First-principles data

r2SCAN predicts that SrZn7Al5 [Imm2] has a unit-cell volume (26 atoms) of 441.2 Å³. revTPSS gives SrMgAl3 [I-4m2] a volume of the unit cell (Z = 2) of 232.2 Å³ and a volume per atom of 23.22 Å³. PET-MAD-S 1.6 (machine-learned potential) gives AlIn$_{5}$P$_{6}$ [P31m, #157] a volume of the unit cell of 297.1 Å³, a number of atoms in the cell of 12 and a volume per atom of 24.76 Å³. r2SCAN gives AuPO4 [C2/c] a volume of the conventional unit cell of 340.1 Å³ and a number of formula units Z of 4.